Calculated properties

formula  space group  theory  result
TaSn2  I4/mcm  r²SCAN  energy above hull (E_hull) 81 meV/atom; cohesive energy Ec 4.78 eV per atom; N(EF) 0.59 per eV per atom; Sommerfeld constant without mass enhancement 4.20 mJ/(mol K²); D_calc 10.39 g/cm^3; ΔHf (incl. SOC) 0.041 eV per atom
KSi2O3N  P6_322  r2SCAN, harmonic  r2SCAN-calculated energy of zero-point motion 92.0 meV/atom; DFT (r2SCAN) vibrational entropy at T = 298 K 116.2 J/(mol K)
Y5ScIr6  Cmmm  r²SCAN  energy above hull (E_hull) 24 meV/atom; cohesive energy Ec 6.50 eV per atom; N(EF) 0.30 per eV per atom; Sommerfeld constant without mass enhancement 8.5 mJ/(mol K²); D_calc 11.74 g/cm^3; ΔHf (incl. SOC) -0.854 eV per atom
CaNiSi  P4/nmm  r²SCAN  energy above hull (E_hull) 15 meV/atom; cohesive energy Ec 4.38 eV per atom; N(EF) 0.64 per eV per atom; Sommerfeld constant without mass enhancement 4.53 mJ/(mol K²); D_calc 3.82 g/cm^3
Ca8Pd2Ag  Cm  r²SCAN  energy above hull (E_hull) 71 meV/atom; cohesive energy Ec 2.82 eV per atom; N(EF) 0.68 per eV per atom; Sommerfeld constant without mass enhancement 17.6 mJ/(mol K²); D_calc 3.05 g/cm^3
Ba2Cu2Cd2S5  C2/m  r²SCAN  Cv(50 K) 107 J/(mol K); Cv(100 K) 184 J/(mol K); Cv(200 K) 242 J/(mol K); Cv(298 K) 258 J/(mol K); Cv(600 K) 271 J/(mol K); Cv(1000 K) 273 J/(mol K)
Ti6Ga2Al  P-62m  r²SCAN  energy above hull (E_hull) 85 meV/atom; cohesive energy Ec 4.49 eV per atom; N(EF) 0.76 per eV per atom; Sommerfeld constant without mass enhancement 16.11 mJ/(mol K²); D_calc 4.99 g/cm^3
Mn6ZnGe6  P6/mmm  r²SCAN  energy above hull (E_hull) 102 meV/atom; cohesive energy Ec 3.44 eV per atom; N(EF) 0.31 per eV per atom; Sommerfeld constant without mass enhancement 9.6 mJ/(mol K²); D_calc 7.35 g/cm^3